Simulation summary

We ran r²SCAN+U on the (001) face of W(PO4)F in C2/c (top layer O, then O and W, from the bulk band edges) and found that its VBM depth below vacuum is 8.21 eV.

When the (011) face of double perovskite La2NiPtO6 is calculated with DFT (r2SCAN), the VBM depth below vacuum is 4.27 eV.

When the (010) surface of petedunnite (CaZnSi2O6) in C2/c (ending in half a plane of O over Ca, from the bulk band edges) is calculated with DFT (r2SCAN), the VBM depth below vacuum is 7.35 eV.

We ran DFT (r2SCAN) on the (10-10) surface of AgMgAlF6 in P-31c (ending in half a plane of Ag over 2 F, from the bulk band edges) and found that its VBM depth below vacuum is 5.92 eV.

We ran DFT (r2SCAN) on the (110) surface of rock-salt CsF in Fm-3m (ending in CsF over CsF, from the bulk band edges) and found that its VBM depth below vacuum is 5.81 eV.

When the (110) face of Cs2GeSe4 in C2/m (top layer Cs, then Se, from the bulk band edges) is calculated with r²SCAN+rVV10, the VBM depth below vacuum is 4.46 eV.

We ran DFT (r2SCAN) on the (11-20) face of BaErAl3SiO3N4 in P63mc (remark: 4f levels left out) and found that its VBM depth below vacuum is 5.25 eV.

When the (001) face of CsTi2Cl7 in P21/m (top layer Cs (out of CsCl3), then 3 Cl (out of CsCl3) and Ti2Cl, from the bulk band edges) is calculated with hybrid DFT (HSE06), the VBM depth below vacuum is 4.59 eV.

We ran r²SCAN+rVV10 on the (001) surface of RuN3Cl2 in C2/m and found that its VBM depth below vacuum is 6.08 eV.

When the (010) surface of Sr2Mn(PO4)(P2O7) in P21/c (ending in Sr (out of SrMnPO3) over O, O (out of PO3), O, PO2 (out of PO3), MnPO (out of SrMnPO) and 2 O, from the bulk band edges) is calculated with r²SCAN+U, the VBM depth below vacuum is 6.55 eV.

When the (110) surface of Be2GeSiAs4 in I-4 (ending in BeGeAs2 over As, from the bulk band edges) is calculated with hybrid DFT (HSE06), the VBM depth below vacuum is 5.43 eV.

We ran hybrid DFT (HSE06) on the (100) face of Y2SnTe4 in C2/m (top layer half a layer of Sn, then Te, from the bulk band edges) and found that its VBM depth below vacuum is 4.67 eV.